PBEsol run on MgNa2SiSe4 (I-42m), on the lattice of MgAg2SiSe4 finished: lowest optical phonon frequency at Γ (imaginary shown as negative) = 19.82 cm-1
PET-OMat-S (machine-learned potential) run on SrScIr4 (F-43m), on the lattice of SrYIr4 finished: lowest optical phonon frequency at Γ (imaginary shown as negative) = 39.32 cm-1